Computed values

formula  symmetry  case  method  H2O adsorption energy (ΔE_ads) at a cationic metal or metalloid center [eV]  NH3 adsorption energy (ΔE_ads) at a cationic metal or metalloid center [eV]  relative energy of adsorption ΔE_ad(H2O) − ΔE_ad(NH3) at a surface metal or metalloid ion [eV]
TlFe7Mo12O48 (thallium iron molybdenum oxide)  P1  (100) surface, on: cation  r²SCAN+U  -0.97  -1.40  0.43